First-principles data

Calculations on Y3N2S (P63/mmc) with r2SCAN meta-GGA yield a density of states at the Fermi energy of 0.19 per eV per atom.
With r2SCAN+U+rVV10, we obtain for Cs$_{3}$TlMn$_{2}$Cl$_{9}$ (P-3m1, #164) a density of states at the Fermi energy of 0.11 per eV per atom.
With r2SCAN meta-GGA, we obtain for CrNi$_{5}$ (P-62m, #189) a density of states at the Fermi energy of 0.86 per eV per atom.
Calculations on YPd$_{12}$Bi$_{3}$ (P4/mmm, #123) with r2SCAN meta-GGA yield a density of states at the Fermi energy of 0.51 per eV per atom.
Calculations on Zr10In3Sb3 (P-62m) with r2SCAN meta-GGA yield a density of states at the Fermi energy of 0.48 per eV per atom.
Calculations on MgCu3Ga3 (R-3) with r2SCAN meta-GGA yield a density of states at the Fermi energy of 0.22 per eV per atom.
With r2SCAN meta-GGA, we obtain for MgIr$_{4}$Zn$_{2}$Ge (P4/mmm, #123) a density of states at the Fermi energy of 0.22 per eV per atom.
Calculations on FrAmS$_{2}$ (R-3m, #166) with r2SCAN+rVV10 yield a density of states at the Fermi energy of 0.58 per eV per atom.
Calculations on Hf$_{4}$CuSi$_{4}$ (C2/m, #12) with r2SCAN meta-GGA yield a density of states at the Fermi energy of 0.32 per eV per atom.
With r2SCAN meta-GGA, we obtain for La$_{2}$Au$_{4}$SnSb (P-3m1, #164) a density of states at the Fermi energy of 0.36 per eV per atom.
Calculations on CaYAl (P6$_{3}$/mmc, #194) with r2SCAN meta-GGA yield a density of states at the Fermi energy of 0.21 per eV per atom.
Calculations on RbGdCuTe$_{3}$ (Cmcm, #63) with r2SCAN+rVV10 yield a density of states at the Fermi energy of 0.66 per eV per atom.
Calculations on Cs$_{3}$RbPu$_{2}$Br$_{9}$ (C2/m, #12) with r2SCAN+U yield a density of states at the Fermi energy of 0.43 per eV per atom.
Calculations on Cu$_{6}$Zn$_{5}$Ga (Cmmm, #65) with r2SCAN meta-GGA yield a density of states at the Fermi energy of 0.22 per eV per atom.
With r2SCAN meta-GGA, we obtain for Rb2KCdF6 (P21/c) a density of states at the Fermi energy of 0.87 per eV per atom.
Calculations on Ti$_{2}$PtCu (P4/mmm, #123) with r2SCAN meta-GGA yield a density of states at the Fermi energy of 0.84 per eV per atom.
With r2SCAN meta-GGA, we obtain for ScHfRhZn (P4mm, #99) a density of states at the Fermi energy of 0.75 per eV per atom.
With r2SCAN meta-GGA, we obtain for RaHg$_{4}$ (I4/mmm, #139) a density of states at the Fermi energy of 0.43 per eV per atom.
Calculations on LaHfPt (P4/nmm) with r2SCAN meta-GGA yield a density of states at the Fermi energy of 0.75 per eV per atom.
With r2SCAN meta-GGA, we obtain for SmCo2In (Pmma) a density of states at the Fermi energy of 0.63 per eV per atom.
With r2SCAN meta-GGA, we obtain for Y$_{2}$MgSnC (P4/mmm, #123) a density of states at the Fermi energy of 0.094 per eV per atom.
With r2SCAN+rVV10, we obtain for Tl$_{2}$ThPuSe$_{4}$ (P2/m, #10) a density of states at the Fermi energy of 0.24 per eV per atom.
Calculations on WCr$_{3}$B$_{2}$ (Fmm2, #42) with r2SCAN meta-GGA yield a density of states at the Fermi energy of 0.73 per eV per atom.
Calculations on NbPd2Pt2 (C2/m) with r2SCAN meta-GGA yield a density of states at the Fermi energy of 0.71 per eV per atom.